nickel manganese technetium oxide (NiMnTc₂O₆) (#148) was studied in r2SCAN+rVV10, where its unit cell volume (hexagonal axes, 60 atoms) equals 637.2 Å³ and its volume per atom equals 10.62 Å³.

rubidium gold nickel fluoride (Rb₂AuNiF₆) (#225) was studied in DFT-PBEsol, where its unit cell volume equals 602.7 Å³, its number of formula units Z equals 4 and its volume per atom equals 15.07 Å³.

Within DFT-HSE06, strontium lutetium fluoride (SrLuF₅) (#71) is found to have a unit cell volume of 273.0 Å³, a number of formula units Z of 2 and a volume per atom of 19.50 Å³.

rhenium niobium telluride (ReNbTe₄) (#156) was studied in rev-vdW-DF2, where its unit cell volume equals 155.7 Å³ and its number of formula units Z equals 1.

Within AM05, CoP2 (P21/c) is found to have a unit cell volume (Z = 4) of 150.5 Å³ and a volume per atom of 12.54 Å³.

Within PBE+D3(BJ), Mo₄Se₃Te₅ (#6) is found to have a unit cell volume of 270.5 Å³ and a number of formula units Z of 1.

Within SevenNet-l3i5 (machine-learned potential), Mg2Zn2SnPbO8 (C2/m) is found to have a unit cell volume of 344.6 Å³ and a number of atoms in the cell of 28.

Within EAM (force field), Zr₂WTa₃ intermetallic (#166) (remark: doubtful: it relaxed to a cell whose proportions differ from the given one's by over 8%) is found to have a unit cell volume (hexagonal axes) of 357.0 Å³ and a number of atoms in the cell of 18.

C2V3Mo (P-3m1) was studied in PET-OMat-S (machine-learned potential), where its unit cell volume equals 136.3 Å³ and its number of atoms in the cell equals 12.

Within DFT-PBEsol, yttrium nickel silicide (YNi₃Si₂) (#191) is found to have a unit cell volume (6 atoms) of 81.64 Å³ and a volume per atom of 13.61 Å³.

Within PBEsol+U, NbVFe2Sb2 (P-4m2) is found to have a unit cell volume (6 atoms) of 97.22 Å³.

cadmium mercury sulfide (CdHg₂S₃) (#9) was studied in MACE-MPA-0+D3(BJ) (machine-learned potential), where its unit cell volume equals 619.9 Å³ and its number of formula units Z equals 4.

magnesium cadmium selenide (MgCdSe₂) (#115) was studied in DFT (LDA), where its unit cell volume equals 106.9 Å³ and its number of formula units Z equals 1.

Within DFT-PBEsol, calcium lead sulfide (Ca₂PbS₃) (#164) is found to have a unit cell volume (6 atoms) of 141.7 Å³.

Within DFT-r2SCAN, calcium magnesium carbide (CaMg₃C₆) (#6) is found to have a unit cell volume of 136.2 Å³ and a number of atoms in the cell of 10.

Within DFT-r2SCAN, yttrium aluminum garnet (Y₃Al₅O₁₂) is found to have a unit cell volume of 1733 Å³, a number of formula units Z of 8 and a volume per atom of 10.83 Å³.